First-principles data

When fluorite-type silicon dioxide is calculated with PBE+D3, the unit cell volume is 96.67 Å³ and the number of atoms in the cell is 12.
When Pb3Se2Te [P-3m1] is calculated with DFT-PBEsol, the unit cell volume is 180.0 Å³ and the number of formula units Z is 1.
When RuCoAl2 [P4/mmm] is calculated with SevenNet-0 (machine-learned potential), the unit cell volume (4 atoms) is 50.73 Å³ and the volume per atom is 12.68 Å³.
We ran r2SCAN+rVV10 on Rb4LaCe3S8 [R-3m] and found that its unit cell volume (hexagonal axes, Z = 3) is 1430 Å³.
When AgCd2AlS4 [I-42m] is calculated with DFT (r2SCAN), the unit cell volume is 372.2 Å³ and the number of atoms in the cell is 16.
When HfNbV2C4 [Pmm2] is calculated with hybrid DFT (HSE06), the unit cell volume (8 atoms) is 82.00 Å³.
We ran MS1 on SrSc2O4 (strontium scandate) [Ama2] and found that its unit cell volume is 494.9 Å³ and its number of atoms in the cell is 28.
We ran PBE+D3(BJ) on berndtite (tin(IV) sulfide) [P-3m1] and found that its unit cell volume (3 atoms) is 67.28 Å³ and its volume per atom is 22.43 Å³.
We ran DFT (r2SCAN) on ScNb2 [P-3m1] and found that its unit cell volume (3 atoms) is 58.44 Å³ and its volume per atom is 19.48 Å³.
When Cu2Pd3Te4 [P-3m1] is calculated with r2SCAN+rVV10, the unit cell volume (9 atoms) is 185.9 Å³.
When PdAu5 [Cmmm] is calculated with DFT-PBEsol, the unit cell volume (12 atoms) is 198.5 Å³.
When NbReSTe3 [P3m1] is calculated with r2SCAN+rVV10, the unit cell volume is 145.8 Å³ and the number of atoms in the cell is 6.
When ScInO3 [R3c] is calculated with DFT-PBE, the unit cell volume (hexagonal axes) is 376.0 Å³, the number of formula units Z is 6 and the volume per atom is 12.53 Å³.
We ran BEEF-vdW on Pd2CuAl [Fm-3m] and found that its unit cell volume is 228.0 Å³ and its number of formula units Z is 4.
We ran DFT (r2SCAN) on TaP (tantalum monophosphide) [I4_1md] and found that its unit cell volume is 125.9 Å³, its number of atoms in the cell is 8 and its volume per atom is 15.73 Å³.
When Ba2PdMoTe4 [P1] is calculated with DFT (r2SCAN), the unit cell volume (Z = 10) is 2680 Å³.
We ran DFT (r2SCAN) on MnAl12 [Im-3] and found that its unit cell volume is 406.2 Å³, its number of formula units Z is 2 and its volume per atom is 15.62 Å³.
We ran PET-OMat-S+D3(BJ) (machine-learned potential) on Sr4Te2Br3Cl [Cm] and found that its unit cell volume is 680.9 Å³ and its number of formula units Z is 2.
When ZnPbP2 [P-4m2] is calculated with DFT-PBEsol, the unit cell volume is 93.96 Å³ and the number of formula units Z is 1.
We ran DFT (r2SCAN) on Ca2Zn3Al [Cm] and found that its unit cell volume is 253.7 Å³ and its number of formula units Z is 2.
When La2MgRh4Ga3 [P-4m2] is calculated with DFT (r2SCAN), the unit cell volume (Z = 1) is 191.1 Å³.
We ran r2SCAN+rVV10 on Sc2(CN2)3 (scandium carbodiimide) [C2/m] and found that its unit cell volume (Z = 2) is 269.1 Å³.
We ran PBE+D3(BJ) on In2GaSb3 [P3m1] and found that its unit cell volume is 196.8 Å³ and its number of atoms in the cell is 6.
We ran DFT (r2SCAN) on Sc2MgCBi [P4/mmm] and found that its unit cell volume (Z = 1) is 92.95 Å³.